Simulation summary

Crystal  Symmetry  Method  Remark  Total magnetic moment per formula unit [μB]
SrFeRhO6  P312  r²SCAN+U  -  0.00
Ho2O2S  P-3m1  GGA-PBEsol  other calculations of this phase find no net moment  8.0
AlGaMn2  No. 123  r²SCAN  -  0.00
Ag2CdGeSe2Te2  No. 5  r²SCAN+rVV10  -  0.00